Calculated properties

r2SCAN meta-GGA run on Rb3TeF (space group #221) finished: volume of the unit cell = 168.5 Å³, number of atoms in the cell = 5
r2SCAN meta-GGA run on PtO2 (space group #205) finished: volume of the unit cell (Z = 4) = 119.0 Å³
r2SCAN meta-GGA run on Nb4Ca3O12F2 (space group #166) finished: volume of the unit cell (hexagonal axes, 63 atoms) = 850.5 Å³, volume per atom = 13.50 Å³
MS2 run on BiTlTe2 (space group #166) finished: volume of the unit cell (hexagonal axes) = 407.4 Å³, number of atoms in the cell = 12
rev-vdW-DF2 run on rock-salt InN (space group #225) finished: volume of the unit cell (Z = 4) = 104.8 Å³
PET-MAD-S 1.6 (machine-learned potential) run on Ca2Zn2Al (space group Immm) finished: volume of the unit cell = 228.2 Å³, number of atoms in the cell = 10
r2SCAN meta-GGA run on Li2NiGa3 (space group P-3m1) finished: volume of the unit cell = 78.60 Å³, number of formula units Z = 1
r2SCAN meta-GGA run on VZr2HfN4 (space group #47) finished: volume of the unit cell = 91.42 Å³, number of formula units Z = 1, volume per atom = 11.43 Å³
r2SCAN meta-GGA run on NiBaP (space group #194) finished: volume of the unit cell = 132.1 Å³, number of atoms in the cell = 6, volume per atom = 22.02 Å³
PET-OMat-S (machine-learned potential) run on wurtzite MgSe (space group P63mc) finished: volume of the unit cell (4 atoms) = 107.8 Å³
HSE06 hybrid DFT run on AgCuF6 (space group R-3) finished: volume of the unit cell (hexagonal axes, Z = 3) = 309.5 Å³
r²SCAN+rVV10 run on BiSbO3 (space group #14) finished: volume of the unit cell = 322.0 Å³, number of formula units Z = 4, volume per atom = 16.10 Å³
PET-OMAD-S (machine-learned potential) run on Cd2SnSe3 (space group #139) finished: volume of the unit cell = 282.7 Å³, number of formula units Z = 2
r2SCAN meta-GGA run on NbW2VSi8 (space group #123) finished: volume of the unit cell = 162.0 Å³, number of atoms in the cell = 12, volume per atom = 13.50 Å³
r2SCAN meta-GGA run on Al2O3 (space group Pna21) finished: volume of the unit cell (40 atoms) = 358.6 Å³
DFT (PBE) run on Ga3P2As (space group #156) finished: volume of the unit cell (Z = 1) = 133.0 Å³
PET-MAD-S 1.6 (machine-learned potential) run on TiNbSi (space group P3m1) finished: volume of the unit cell (Z = 1) = 51.89 Å³
HSE06 hybrid DFT run on Cu2NiSi (space group #139) finished: volume of the unit cell (Z = 2) = 90.89 Å³, volume per atom = 11.36 Å³
DFT-LDA run on CsCdI2Br (space group Pmmm) finished: volume of the unit cell (5 atoms) = 181.9 Å³, volume per atom = 36.38 Å³
HSE06 hybrid DFT run on Pb2LiNaS3 (space group #8) finished: volume of the unit cell (14 atoms) = 368.5 Å³
PET-MAD-S 1.6+D3(BJ) (machine-learned potential) run on Cu2WS2Se2 (space group Fmm2) finished: volume of the unit cell (Z = 4) = 622.2 Å³
r2SCAN meta-GGA run on VTiHf2O8 (space group #59) finished: volume of the unit cell = 270.5 Å³, number of atoms in the cell = 24
MS0 run on Y2SnC (space group P63/mmc) finished: volume of the unit cell (8 atoms) = 179.3 Å³
PET-OMAD-S (machine-learned potential) run on CSi2Ge3 (space group Imm2) finished: volume of the unit cell = 212.4 Å³, number of formula units Z = 2
WC run on Pt2MgSi2 (space group #12) finished: volume of the unit cell = 166.1 Å³, number of atoms in the cell = 10, volume per atom = 16.61 Å³
PET-MAD-S 1.6 (machine-learned potential) run on BiSc2Y2Te3 (space group #65) finished: volume of the unit cell (Z = 2) = 448.1 Å³, volume per atom = 28.01 Å³
rev-vdW-DF2 run on ReWTe4 (space group #187) finished: volume of the unit cell = 154.2 Å³, number of atoms in the cell = 6
BEEF-vdW run on Al2Ag3Y (space group #65) finished: volume of the unit cell = 236.2 Å³, number of formula units Z = 2
DFT (PBEsol) run on ZnPb4SeTe4 (space group #160) finished: volume of the unit cell (hexagonal axes) = 908.7 Å³, number of formula units Z = 3
TPSS run on InHf4C3 (space group #194) finished: volume of the unit cell (16 atoms) = 240.5 Å³
DFT-LDA run on BiNaSeTe (space group #160) finished: volume of the unit cell (hexagonal axes) = 335.2 Å³, number of atoms in the cell = 12
PET-MAD-S 1.6+D3(BJ) (machine-learned potential) run on Na2KCs3P3H3 (space group #146) finished: volume of the unit cell (hexagonal axes) = 985.3 Å³, number of formula units Z = 3